DFT results

| Crystal | Space group | Method | Lowest zone-center optical phonon frequency (negative if imaginary) [1/cm] |
|---|---|---|---|
| TiRu₃Nb₂ | #164 | MACE-MPA-0 (machine-learned potential) | 79.71 |
| TiMoC | #119 | PET-MAD-S 1.6 (machine-learned potential) | 143.2 |